Simulation summary

Crystal  Symmetry  Theory  Result
TiTe₂  R3̄m  r2SCAN+rVV10  unit cell volume (hexagonal axes, Z = 3) 254.3 Å³
Mn₆C₂O  P4₂/mnm  r2SCAN  conventional cell volume 198.5 Å³; number of atoms in the cell 18
CuAgZn  I4mm  PBEsol  unit-cell volume (6 atoms) 82.83 Å³
TiSrO₃  P4/mbm  MACE-MPA-0 (machine-learned potential)  unit cell volume 122.6 Å³; number of atoms in the cell 10
IrCo₃Ge₄  C2/m  MACE-MPA-0 (machine-learned potential)  unit cell volume (Z = 2) 222.9 Å³
GaKH₂  Cmcm  r2SCAN  conventional cell volume (16 atoms) 287.7 Å³; volume per atom 17.98 Å³
KSiHS  Pnma  r2SCAN+rVV10  unit-cell volume 325.4 Å³; number of atoms in the cell 16
WCrHf  Imma  SevenNet-0 (machine-learned potential)  cell volume (Z = 4) 201.7 Å³; volume per atom 16.81 Å³
Hf₂Se₅  Pmm2  r2SCAN+rVV10  volume of the conventional unit cell (7 atoms) 181.9 Å³
Ga2PAs  P3m1  PET-OMAD-S (machine-learned potential)  unit-cell volume 85.45 Å³; number of formula units Z 1; volume per atom 21.36 Å³
NbGe₂  Fddd  r2SCAN  unit cell volume 391.7 Å³; number of atoms in the cell 24
Sn₃Sc₂  Immm  PET-MAD-S 1.6 (machine-learned potential)  volume of the unit cell 243.4 Å³; number of atoms in the cell 10